First-principles data

- Co5InAl4 [P4/mmm], (101) surface, 11.1 Å film: DFT-PBEsol surface energy 2.65 J/m2
- Zr3Cu2Si4 [C2/m]: DFT-r2SCAN nearest neighbours (Cu–Si) 2.27 Å, nearest neighbours (Zr–Si) 2.70 Å
- cesium cadmium tin selenide Cs2CdSn3Se8 [P2_12_12_1], Co incorporated on the Sn sublattice, 4a site, fractional coordinates 0.23, 0.43, 0.98, growth limit where the defect forms most readily: r2SCAN+rVV10 with HSE06 band edges formation energy with Fermi level in mid gap 1.51 eV
- intermetallic HfRhIrAl [F-43m]: DFT-r2SCAN net moment 0.09 μB/atom
- Sr6ScAlB6O18 [R-3], Li incorporated on the Sr sublattice, growth conditions giving the lowest defect formation energy: r2SCAN with HSE06 band edges (remark: further charges may be stable) formation energy with Fermi level at valence band top (charge 0) 1.83 eV, formation energy with Fermi level at valence band top (charge -1) 3.44 eV
- strontium niobium arsenide Sr3Nb2As4 [P2]: DFT-r2SCAN density 5.08 g/cm³, energy above competing phases 152 meV/atom, cohesive energy 4.26 eV/atom, states at Fermi level 0.12 per eV per atom
- Sm2SiO4Te [Pbcm]: DFT-r2SCAN rms displacement at 298 K (Sm, a) 0.068 Å, rms displacement at 298 K (Sm, b) 0.075 Å, rms displacement at 298 K (Sm, c) 0.084 Å, rms displacement at 298 K (Si, a) 0.060 Å, rms displacement at 298 K (Si, b) 0.065 Å, rms displacement at 298 K (Si, c) 0.063 Å
- CdCs2Cl3I [I4mm]: DFT-PBEsol static permittivity 9.1
- intermetallic IrCu2Zn [I-4m2]: DFT-r2SCAN permittivity at 633 nm (ε1) -5.6, permittivity at 633 nm (ε2) 22
- In6Se3S2 [R-3m]: DFT-HSE06 calculated band gap 0.00 eV
- Ti3Pt3Ge2Sn [I-4m2]: DFT-r2SCAN (remark: doubtful) static permittivity 23.2
- lanthanum silver telluride La4AgTe3 [P2/c]: r2SCAN+rVV10 energy of formation -1.40 eV/atom
- Si2ON2 [Cmc21], V on Si's site: DFT-HSE06 zero phonon line (electron capture at charge 0) 3.34 eV, relaxation energy (electron capture at charge 0) 0.98 eV, mean phonon energy (electron capture at charge 0) 114 meV, lower bound on the Huang Rhys factor (electron capture at charge 0) 8.6, classical barrier to nonradiative capture (electron capture at charge 0) 1.42 eV, emission peak if radiative (electron capture at charge 0) 2.36 eV
- hafnium zirconium titanium sulfide HfZrTiS6 [P312]: r2SCAN+D3(BJ) volume 21.4 Å³/atom
- Zn0.625Cu0.375WO4 [P2/c], randomly substituted solid solution: DFT-r2SCAN mixing energy 5.9 meV/atom, interaction parameter 0.152 eV per shared site, net spin moment 0.00 μB/atom, density 7.88 g/cm³, volume above Vegard's law -0.3 %
- radium lutetium niobium oxide Ra2LuNbO6 [Fm-3m]: r2SCAN shifted to the HSE06 gap refractive index at long wavelengths 2.10, electronic permittivity 4.39, refractive index at 589 nm 2.15, Abbe number 30, onset of direct absorption at 1 per μm 4.54 eV, calculated onset above band gap 0.02 eV